Calculated properties

When Zr2VMo2 in R-3m (on the lattice of Ti2VMo2) is calculated with r²SCAN, the lowest zone-centre optic mode frequency (negative when imaginary) is 170.1 1/cm.

We ran r²SCAN+D3(BJ) on SmYO2Br2 in Imma (+1% biaxial strain in the (001) plane, other dimensions held) (remark: doubtful) and found that its ΔE vs. the undeformed cell is 2.003 meV atom⁻¹.

We ran r²SCAN on KOsF₆ (potassium osmium fluoride) in R3̄ and found that its elastic stiffness C15 is -0.3 GPa.

When VSnSSe₃ in Cm is calculated with PBEsol+DMFT, the largest lasting magnetic moment of any d shell in the paramagnetic regime is 1.128 μB, the maximum short-time (τ = 0) d-shell moment is 2.008 μB and the quasiparticle mass renormalisation is 2.115.

When the (110) surface of Sr₆NbO₈ (strontium niobium oxide) in Fm3̄m (terminated by half a plane of Sr over 2 O, from the bulk band edges) is calculated with r²SCAN, the surface electron affinity χ is 2.0 eV.

When holes in the valence band of Cs₂HgF₄ (cesium mercury fluoride) in I4/mmm is calculated with r²SCAN + spin-orbit coupling, the thermoelectric power at 600 K and a carrier density of 1e+18 cm⁻³ is 734 uV/K, the thermoelectric power at 600 K and a carrier density of 1e+19 cm⁻³ is 536 uV/K, the thermoelectric power at 600 K and a carrier density of 1e+20 cm⁻³ is 344 uV/K and the thermoelectric power at 600 K and a carrier density of 1e+21 cm⁻³ is 185 uV/K.

When Ti in P6/mmm is calculated with LDA, the DOS near E_F (about ±0.4 eV) is 1.238 states/eV per atom.

When MoW8Ir3Pt3Al9 in P1 is calculated with r²SCAN+SOC (remark: doubtful: it includes the strain energy of another functional's geometry), the E_form is -0.1 eV/atom.

When the Al-Sc-Pd compound Al₂ScPd₂ in C2/m (at the lattice parameters of Mg₂ScPd₂) is calculated with r²SCAN, the DOS near E_F (about ±0.2 eV) is 0.296 states/eV per atom.

We ran r²SCAN on YPaO4 in I41/amd and found that its B_0 is 210 GPa.

When LiAgIn2Te4 in I-4 is calculated with r²SCAN, the shear modulus μ is 13 GPa and the Young modulus is 34 GPa.

When LiAgMnI₄ (lithium silver manganese iodide) in I4̄ is calculated with r²SCAN+U+rVV10, the one-dimensional r.m.s. amplitude of vibration of lithium atoms at 0 K is 0.101 Å, the one-dimensional r.m.s. amplitude of vibration of silver atoms at 0 K is 0.060 Å, the one-dimensional r.m.s. amplitude of vibration of manganese atoms at 0 K is 0.058 Å and the one-dimensional r.m.s. amplitude of vibration of iodine atoms at 0 K is 0.052 Å.

When Pt2Se3S in P-3m1 (at 300 K) is calculated with r²SCAN+rVV10, the phononic part of the thermal conductivity for heat flow along the crystallographic a axis is 48 W/(m·K), the κ_lat (b axis) is 48 W/(m·K) and the lattice thermal conductivity along the c axis is 3.0 W/(m·K).

When Ba₃Sc(CO₃)F₇ in Cmcm is calculated with HSE, the calculated energy band gap is 7.2 eV.

We ran HSE on Zr₂CoSi₂ (zirconium cobalt silicide) in C2/m ([100] axis strained uniaxially by -3%) and found that its DOS near E_F (about ±0.2 eV) is 0.424 states/eV per atom, its ΔE vs. the undeformed cell is 11.57 meV atom⁻¹ and its uniaxial stress (+ tensile, − compressive) is -8.113 GPa.

We ran r²SCAN+rVV10 shifted to the HSE06 gap on C₈H₁₂N₆NiO₂S₂ in P2₁/c and found that its refractive index in the long-wavelength limit is 1.64, its optical dielectric constant is 2.71, its n(589 nm) is 1.66, its static electronic birefringence is 0.152, its birefringence Δn at 589 nm is 0.162 and its reciprocal dispersive power is 47.

We ran r²SCAN with HSE06 band edges on Bi on Pb's site in K2Pb(SO4)2 in R-3m (in the growth that favours it most) (remark: further charges may be stable) and found that its formation energy for E_F in the middle of the band gap is 0.35 eV.

We ran r²SCAN on the Sc-Rh-Al compound Sc₆RhAl₃ in P2₁/m and found that its density of electronic states at ε_F is 0.69 per eV per atom.

When ZnAlON in Pca2₁ is calculated with r²SCAN, the E_form is -1.7 eV/atom.

We ran PET-MAD-S 1.6+D3(BJ) (machine-learned potential) on tetradymite-type Sb₂SeTe₂ (applied [11̄00]–[0001] shear of +3.6%) and found that its ΔE vs. the undeformed cell is 1.888 meV atom⁻¹ and its τ is 0.522 GPa.

When La₂Pt₄GaGe₃ (lanthanum platinum gallium germanide) in P4̄m2 is calculated with r²SCAN, the ħω_p is 4.15 eV, the r.m.s. Fermi speed is 5.06 ×10⁵ m/s, the ρ_0 × λ is 15.3 ×10⁻¹⁶ Ω m², the minimum unscreened plasma frequency is 2.10 eV, the plasma frequency along the direction where it is highest is 4.86 eV and the product of bulk resistivity and mean free path (ρ_0λ) along the optimal axis is 11.2 ×10⁻¹⁶ Ω m².

We ran r²SCAN on the Sr-Ca-Ag compound SrCa₅Ag₆ in P2/m and found that its reflectivity at 450 nm is 51 %, its reflectivity at 550 nm is 64 %, its reflectivity at 633 nm is 59 % and its reflectivity at 650 nm is 56 %.

We ran r²SCAN on the V-W-Cr compound V₆WCr₅ in Cmmm and found that its site-projected magnetic moment of W is 0.24 μB.

We ran r²SCAN on the Mg-Ag-Zn compound MgAgZn₂ in Pmmn and found that its Ag 4d PDOS at E_F (states/eV/Ag atom) is 0.032 and its Zn 3d PDOS at E_F (states/eV/Zn atom) is 0.004.